DFT results

At the optB88-vdW level, InAlTe2 (space group R-3m) shows a unit-cell volume (hexagonal axes) of 361.9 Å³, a number of formula units Z of 3 and a volume per atom of 30.16 Å³. At the r²SCAN level, PaTcPO (space group P4/nmm) shows a unit-cell volume of 122.8 Å³ and a number of formula units Z of 2. According to PBEsol, WO2 (space group Pa-3) has a unit-cell volume of 122.3 Å³, a number of atoms in the cell of 12 and a volume per atom of 10.19 Å³. At the HSE06 level, Ca2AlNbO6 (space group P21/c) shows a unit-cell volume (20 atoms) of 220.4 Å³. At the PET-OMat-S (machine-learned potential) level, USb2 (space group Pnma) shows a unit-cell volume (12 atoms) of 328.8 Å³. At the r²SCAN level, La3MnAs3O (space group R3m) shows a unit-cell volume (hexagonal axes) of 594.0 Å³, a number of atoms in the cell of 24 and a volume per atom of 24.75 Å³. At the r²SCAN level, LiCu2Sn (space group P63/mmc) shows a unit-cell volume of 119.8 Å³ and a number of formula units Z of 2. According to r²SCAN, K2NaIrO6 (space group Fm-3m) has a unit-cell volume of 567.2 Å³ and a number of formula units Z of 4.